DFT results

formula & symmetry & theory & remark & net magnetic moment μ [μB/atom] \\
\hline
Fe₃Ir₄Cu intermetallic & #123 & DFT-PBEsol & not the ground state & 0.7 \\
Ca₆AgIn₂ intermetallic & #164 & DFT-r2SCAN & - & 0.1 \\
LuMoO₄ (lutetium molybdenum oxide) & #13 & r2SCAN0 & - & 0.0 \\
Nb₂CrMn₃Ru₆ intermetallic & #12 & DFT-r2SCAN & - & 1.1 \\
Ni₂Pt₂Cu₃ intermetallic & #12 & DFT-r2SCAN & - & 0.0 \\
Zn₄Se₃S & #160 & r2SCAN+rVV10 & - & 0.0 \\
Mg₃MnBr₈ (magnesium manganese bromide) & #166 & r2SCAN+U+rVV10 & - & 0.0 \\
Sr₃OsN₃ (strontium osmium nitride) & #176 & DFT-r2SCAN & - & 0.0 \\